DFT results

1. Sc12NiIn3 in P4/mmm: r2SCAN Sc-3d N(EF) per eV per Sc atom 0.89, Ni-3d N(EF) per eV per Ni atom 0.54, In-5s N(EF) per eV per In atom 0.006, In-5p N(EF) per eV per In atom 0.24
2. F2O3Te2 in P-1, native Te interstitial, in the growth environment that most promotes this defect: r²SCAN+rVV10 with HSE06 band edges (remark: further charges may be stable) formation energy E_f of the defect with charge -1 for a Fermi level at the top of the valence band 6.79 eV, formation energy E_f of the defect with charge -2 for a Fermi level at the top of the valence band 10.46 eV, formation energy E_f of the defect with charge -3 for a Fermi level at the top of the valence band 14.23 eV, formation energy E_f of the defect with charge -4 for a Fermi level at the top of the valence band 17.95 eV
3. O8SnTi3 in Immm: r2SCAN oxygen 2p occupation number per atom 4.9, VBM-referenced center of mass of the occupied O 2p partial DOS -2.71 eV
4. Mg2C in Fm-3m, Ni on Mg's site, in the growth that favours it most: r²SCAN with HSE06 band edges (remark: further charges may be stable) formation energy E_f of the defect with charge -2 for a Fermi level at the top of the valence band 4.24 eV
5. Cd3Mg2SSe4 in R3m, (11-20) facet, slab thickness = 6.3 Å: HSE06 theoretical lowest direct band-gap energy E_dir 2.821 eV
6. CaFeS2O8 in C2/m: B3LYP minimum optical phonon frequency ω_min at the Γ point (imaginary modes negative) 63.77 1/cm
7. Cl6GaInTh in P-31c: r²SCAN+rVV10 chlorine electric field gradient (Vzz) -3.46 ×10²¹ V/m², ηQ(Cl) 0.37, size of the Cl NMR quadrupolar coupling CQ 6.83 MHz, position of the highest-frequency peak in the chlorine NQR spectrum 3.49 MHz
8. CaZr4Zn5 in P4/mmm, (101) surface, 13.2 Å film: HSE06 theoretical band gap 0.0 eV
9. Ca3Rh2Sr2 in C2/m: r2SCAN reflectance trough wavelength 490 nm, reflectance at the local minimum of the reflection spectrum 48 %
10. amorphous SiYON (38.9 at.% Si, 2.5 at.% Y, 12.9 at.% O and 45.7 at.% N): r²SCAN with HSE06's shift (remark: a learned potential made the glass) theoretical band gap energy by the Tauc method 4.486 eV, refractive index at a wavelength of 633 nm 1.962
11. Ag3S2Se2Ta in Cmm2, mobile holes (h⁺): r²SCAN+SOC maximum PF/τ at 300 K with a Seebeck coefficient of at least 100 μV/K in magnitude 15 ×10¹⁰ W/(m K² s)
12. Sc6HfZr3 in P21/m: r2SCAN density of states at the Fermi energy including spin-orbit interaction 1.14 per eV per atom, cohesive energy with SOC 4.64 eV atom⁻¹
13. KTlSeS in Ima2: PBEsol (remark: doubtful) average electronic part of the relative permittivity 6.961, polarization-averaged long-wavelength refractive index 2.639
14. Ni2Sc3Zn3 in P-62m: r2SCAN Sc-3d N(EF) per eV per Sc atom 0.91, Ni-3d N(EF) per eV per Ni atom 0.31, Zn-3d N(EF) per eV per Zn atom 0.009
15. CdCl8Ga2 in C2/m: r²SCAN+rVV10 average Bader charge of Cd 1.23 e, average Bader charge of Ga 1.64 e, average Bader charge of Cl -0.57 e
16. LaNaO6Ti2 in R3, neutral vacant Ti site (site 2 of 2), 40-atom host supercell, chemical potentials taken from the elemental phases: r2SCAN energy of formation 16.1 eV
17. β-Be17Ti2: r2SCAN ρλ product along the least favorable axis 22.8 ×10⁻¹⁶ Ω m²
18. PaSSe2 in P21/m: r²SCAN+rVV10 magnetisation μ0M 0.033 T, DOS spin polarization at EF 66 %
19. hexagonal Nb3Se4(10-10)/rhombohedral HgIn(01-12) junction: r²SCAN+rVV10 work of separation per unit area 1.13 J/m2, shortest interatomic distance across the interface 2.80 Å, interfacial contact potential -0.40 eV
20. Al2Co2S5 in Pm: r²SCAN+rVV10 volume 19 Å3/atom
21. CaLi2Na2P2 in R-3m: r²SCAN+D3(BJ)-ATM volume 19 Å3/atom
22. NbPV in Pnma: r²SCAN+rVV10 calculated density 6.98 g/cm^3, energy relative to competing phases -90 meV atom⁻¹, atomisation energy per atom 6.10 eV atom⁻¹, total density of states (TDOS) at EF 0.60 per eV per atom
23. Fe2Pd8Ti in C2/m: r2SCAN ρλ product along the least favorable axis 24.0 ×10⁻¹⁶ Ω m², spin polarisation of the current 26 %
24. LaRhSi in P21/c: r2SCAN interband ε2 averaged over 800–2500 nm 28
25. CsH2I4K in I422, at a pressure of 2 GPa: HSE06 minimum optical phonon frequency ω_min at the Γ point (imaginary modes negative) 15.59 1/cm
26. Bi2Ca2Cd in Cmc21: r2SCAN bulk modulus K 32 GPa
27. Cs4Mo4O16Th in P2/c: r2SCAN average Bader volume per Cs atom 35.2 Å3, average Bader volume per Th atom 17.3 Å3, average Bader volume per Mo atom 11.2 Å3, average Bader volume per O atom 17.7 Å3
28. hexagonal WSe2(0001)/orthorhombic ScAlN2(010) [wurtzite (10-10)] interface, fit 2: r²SCAN+rVV10 with HSE06 band edges VBO (film − the substrate) -0.0892 eV, CBO (film − the substrate) -2.88 eV
29. Bi6O20SrV4 in P-1: r2SCAN highest polar LO phonon frequency 918 1/cm
30. LaPd2Zn in R-3m: r2SCAN hyperbolic bandwidth 0.00 eV, interband ε2 averaged over 800–2500 nm 34
31. CsSe3TiTl in C2/m: HSE06 theoretical Eg (direct) 2.22 eV, theoretical fundamental gap including spin–orbit effects 2.16 eV, theoretical lowest direct bandgap including spin-orbit interaction 2.21 eV
32. MnNi14Sb in P4/mmm: r2SCAN size of the Sb NMR quadrupolar coupling CQ 30.0 MHz, position of the highest-frequency peak in the antimony NQR spectrum 9.00 MHz